According to DFT-r2SCAN, FrK2CrO4 (space group I-42m) has a unit-cell volume of 322.8 Å³ and a number of formula units Z of 2.
According to DFT-r2SCAN, Ca3In2As4 (space group C2/m) has a unit-cell volume of 504.6 Å³, a number of formula units Z of 2 and a volume per atom of 28.03 Å³.
According to r2SCAN+rVV10, orthorhombic LaYHfSe5 (space group P2_12_12_1, No. 19) has a unit-cell volume (Z = 4) of 763.8 Å³.